Calculated properties

B2 Ca1 Ge1 O6 in C2/c was studied in DFT-r2SCAN, where its electron occupation of the 4s subshell per germanium atom equals 0.6, its germanium 4s band centre (filled states only, valence band top at zero) equals -8.65 eV, its electron occupation of the 4p subshell per germanium atom equals 1.0, its germanium 4p band centre (filled states only, valence band top at zero) equals -5.61 eV, its electron occupation of the 2p subshell per boron atom equals 1.0 and its boron 2p band centre (filled states only, valence band top at zero) equals -4.48 eV. Ca1 In2 Pd2 in P4/nmm was studied in DFT-r2SCAN, where its electron occupation of the 4d subshell per palladium atom equals 9.4, its centroid of the occupied Pd 4d PDOS (EF = 0) equals -3.13 eV, its electron occupation of the 5s subshell per indium atom equals 1.3, its centroid of the occupied In 5s PDOS (EF = 0) equals -5.76 eV, its electron occupation of the 5p subshell per indium atom equals 2.2 and its centroid of the occupied In 5p PDOS (EF = 0) equals -2.57 eV. NaAg3Cl6 in Cmmm was studied in r²SCAN+rVV10, where its electron occupation of the 4d subshell per silver atom equals 9.6, its centroid of the occupied Ag 4d PDOS (EF = 0) equals -3.23 eV, its electron occupation of the 3p subshell per chlorine atom equals 5.5 and its centroid of the occupied Cl 3p PDOS (EF = 0) equals -2.91 eV. Fe2 Ni1 U1 in P4/mmm was studied in DFT-r2SCAN, where its electron occupation of the 6d subshell per uranium atom equals 3.6, its centroid of the occupied U 6d PDOS (EF = 0) equals -3.37 eV, its electron occupation of the 5f subshell per uranium atom equals 3.0, its centroid of the occupied U 5f PDOS (EF = 0) equals -1.40 eV, its electron occupation of the 3d subshell per iron atom equals 6.8 and its centroid of the occupied Fe 3d PDOS (EF = 0) equals -2.31 eV. Within DFT-r2SCAN, Ca6 Sb1 Si2 in Immm is found to have an electron occupation of the 3p subshell per silicon atom of 4.0, a centroid of the occupied Si 3p PDOS (EF = 0) of -1.91 eV, an electron occupation of the 5s subshell per antimony atom of 1.8, a centroid of the occupied Sb 5s PDOS (EF = 0) of -9.31 eV, an electron occupation of the 5p subshell per antimony atom of 4.9 and a centroid of the occupied Sb 5p PDOS (EF = 0) of -2.46 eV. Ga2 Ni5 Zn1 in Cmmm was studied in DFT-r2SCAN, where its electron occupation of the 3d subshell per nickel atom equals 8.9, its centroid of the occupied Ni 3d PDOS (EF = 0) equals -1.82 eV, its electron occupation of the 3d subshell per zinc atom equals 9.9, its centroid of the occupied Zn 3d PDOS (EF = 0) equals -7.50 eV, its electron occupation of the 4s subshell per gallium atom equals 1.3 and its centroid of the occupied Ga 4s PDOS (EF = 0) equals -7.41 eV. Ba4 Br2 Pt1 S1 in P2/m was studied in r²SCAN+rVV10, where its electron occupation of the 5p subshell per barium atom equals 6.0, its centroid of the occupied Ba 5p PDOS (EF = 0) equals -14.59 eV, its electron occupation of the 5d subshell per platinum atom equals 9.5, its centroid of the occupied Pt 5d PDOS (EF = 0) equals -3.15 eV, its electron occupation of the 3p subshell per sulfur atom equals 5.4 and its centroid of the occupied S 3p PDOS (EF = 0) equals -3.95 eV. Within DFT-r2SCAN, Pd4 Pt3 V1 in Immm is found to have an electron occupation of the 3d subshell per vanadium atom of 3.7, a centroid of the occupied V 3d PDOS (EF = 0) of -2.36 eV, an electron occupation of the 4d subshell per palladium atom of 9.3, a centroid of the occupied Pd 4d PDOS (EF = 0) of -2.81 eV, an electron occupation of the 5d subshell per platinum atom of 8.9 and a centroid of the occupied Pt 5d PDOS (EF = 0) of -3.57 eV. H6 Li2 Na1 Rh1 in P-3m1 was studied in DFT-r2SCAN, where its electron occupation of the 4d subshell per rhodium atom equals 8.4, its rhodium 4d band centre (filled states only, valence band top at zero) equals -1.21 eV, its electron occupation of the 1s subshell per hydrogen atom equals 1.3 and its hydrogen 1s band centre (filled states only, valence band top at zero) equals -2.13 eV. Within DFT-r2SCAN, Ag4GaAl3 in C2/m is found to have an electron occupation of the 3p subshell per aluminum atom of 2.4 and a centroid of the occupied Al 3p PDOS (EF = 0) of -4.09 eV. Within DFT-r2SCAN, K4Na2Pd(HIO6)2·8H2O in P-1 is found to have an electron occupation of the 5p subshell per iodine atom of 1.5, an iodine 5p band centre (filled states only, valence band top at zero) of -6.82 eV, an electron occupation of the 2p subshell per oxygen atom of 5.0 and an oxygen 2p band centre (filled states only, valence band top at zero) of -3.76 eV. C10H15ClCuN2O2S in P-1 was studied in r²SCAN+rVV10, where its electron occupation of the 2p subshell per nitrogen atom equals 3.7, its nitrogen 2p band centre (filled states only, valence band top at zero) equals -5.07 eV, its electron occupation of the 1s subshell per hydrogen atom equals 0.6, its hydrogen 1s band centre (filled states only, valence band top at zero) equals -6.10 eV, its electron occupation of the 3d subshell per copper atom equals 9.4 and its copper 3d band centre (filled states only, valence band top at zero) equals -2.40 eV. Within DFT-r2SCAN, Os1 Pt1 Sb2 Zr2 in I-42d is found to have an electron occupation of the 4d subshell per zirconium atom of 3.0, a zirconium 4d band centre (filled states only, valence band top at zero) of -2.13 eV, an electron occupation of the 5d subshell per osmium atom of 7.3, an osmium 5d band centre (filled states only, valence band top at zero) of -2.00 eV, an electron occupation of the 5d subshell per platinum atom of 8.9 and a platinum 5d band centre (filled states only, valence band top at zero) of -3.97 eV. Within DFT-r2SCAN, Ag1 Ba3 Sr1 in P21/m is found to have an electron occupation of the 5p subshell per barium atom of 6.0, a centroid of the occupied Ba 5p PDOS (EF = 0) of -14.70 eV, an electron occupation of the 4d subshell per silver atom of 9.9 and a centroid of the occupied Ag 4d PDOS (EF = 0) of -5.03 eV. Within DFT-r2SCAN, Cr6 Ge6 Ho1 in Amm2 is found to have an electron occupation of the 4p subshell per germanium atom of 2.9 and a centroid of the occupied Ge 4p PDOS (EF = 0) of -3.52 eV. Er1 Mn6 Sn6 in P6/mmm was studied in DFT-r2SCAN, where its electron occupation of the 5d subshell per erbium atom equals 2.4, its centroid of the occupied Er 5d PDOS (EF = 0) equals -2.62 eV, its electron occupation of the 3d subshell per manganese atom equals 5.7, its centroid of the occupied Mn 3d PDOS (EF = 0) equals -2.77 eV, its electron occupation of the 5s subshell per tin atom equals 1.5 and its centroid of the occupied Sn 5s PDOS (EF = 0) equals -7.71 eV. Within r²SCAN+U+rVV10, C8H14CoO12 in P-1 is found to have an electron occupation of the 3d subshell per cobalt atom of 7.2, a cobalt 3d band centre (filled states only, valence band top at zero) of -2.07 eV, an electron occupation of the 1s subshell per hydrogen atom of 0.5, a hydrogen 1s band centre (filled states only, valence band top at zero) of -7.14 eV, an electron occupation of the 2p subshell per carbon atom of 2.4 and a carbon 2p band centre (filled states only, valence band top at zero) of -5.78 eV. Ir2 Zn1 Zr1 in P4/mmm was studied in DFT-r2SCAN, where its electron occupation of the 4d subshell per zirconium atom equals 3.0, its centroid of the occupied Zr 4d PDOS (EF = 0) equals -3.49 eV, its electron occupation of the 5d subshell per iridium atom equals 8.2, its centroid of the occupied Ir 5d PDOS (EF = 0) equals -3.08 eV, its electron occupation of the 3d subshell per zinc atom equals 10 and its centroid of the occupied Zn 3d PDOS (EF = 0) equals -7.45 eV. As2 Fe1 O4 in P42/mbc was studied in r²SCAN+U, where its electron occupation of the 3d subshell per iron atom equals 6.2, its iron 3d band centre (filled states only, valence band top at zero) equals -3.21 eV, its electron occupation of the 4s subshell per arsenic atom equals 1.4, its arsenic 4s band centre (filled states only, valence band top at zero) equals -8.27 eV, its electron occupation of the 4p subshell per arsenic atom equals 1.7 and its arsenic 4p band centre (filled states only, valence band top at zero) equals -5.00 eV. Within DFT-r2SCAN, Sc3O2F5 in Pnma is found to have an electron occupation of the 3d subshell per scandium atom of 1.1, a scandium 3d band centre (filled states only, valence band top at zero) of -2.90 eV, an electron occupation of the 2p subshell per oxygen atom of 4.9, an oxygen 2p band centre (filled states only, valence band top at zero) of -1.29 eV, an electron occupation of the 2p subshell per fluorine atom of 5.6 and a fluorine 2p band centre (filled states only, valence band top at zero) of -3.39 eV. YRhCuGe2 in I-4m2 was studied in DFT-r2SCAN, where its electron occupation of the 4s subshell per germanium atom equals 1.3, its centroid of the occupied Ge 4s PDOS (EF = 0) equals -9.47 eV, its electron occupation of the 4p subshell per germanium atom equals 3.0 and its centroid of the occupied Ge 4p PDOS (EF = 0) equals -3.63 eV. C22H13BrO3 in P-1 was studied in r²SCAN+rVV10, where its electron occupation of the 2p subshell per carbon atom equals 2.7, its carbon 2p band centre (filled states only, valence band top at zero) equals -4.89 eV, its electron occupation of the 1s subshell per hydrogen atom equals 0.7, its hydrogen 1s band centre (filled states only, valence band top at zero) equals -5.40 eV, its electron occupation of the 2p subshell per oxygen atom equals 4.6 and its oxygen 2p band centre (filled states only, valence band top at zero) equals -3.44 eV. Cl6 Mn2 Ni1 in C2/m was studied in r²SCAN+U+rVV10, where its electron occupation of the 3d subshell per nickel atom equals 8.3, its nickel 3d band centre (filled states only, valence band top at zero) equals -3.59 eV, its electron occupation of the 3d subshell per manganese atom equals 5.2, its manganese 3d band centre (filled states only, valence band top at zero) equals -2.75 eV, its electron occupation of the 3p subshell per chlorine atom equals 5.6 and its chlorine 3p band centre (filled states only, valence band top at zero) equals -2.64 eV. Co1 K1 O8 Tc2 in P-3 was studied in r²SCAN+U, where its electron occupation of the 2p subshell per oxygen atom equals 4.8 and its centroid of the occupied O 2p PDOS (EF = 0) equals -5.42 eV.